Computed values

Crystal; Case; Functional; Remark; Depth of the HSE06 conduction band minimum below the vacuum level [eV]; Surface HSE06 ionisation potential (IP) for the lowest-energy facet [eV]
double perovskite Ba2CaTeO6; (100) surface plane; HSE06, as a correction to r2SCAN; "from the mean of two faces 1.1 eV apart; about 1.4 eV less on a face of like energy"; 0.44; 5.79